DFT results

Compound & Symmetry & Theory & Result \\
\hline
Ag4RuO5 & P-1, no. 2 & r²SCAN & highest magnetic moment on any atom 1.25 Bohr magnetons; energy by which FM order is favored over the best competing order -36 meV per magnetic atom \\
MnNb2N3 & Pca21 & r²SCAN & highest magnetic moment on any atom 3.38 Bohr magnetons; magnetization 0.00 T; absolute DOS spin polarization at E_F 0.00 %; energy by which FM order is favored over the best competing order -158 meV per magnetic atom \\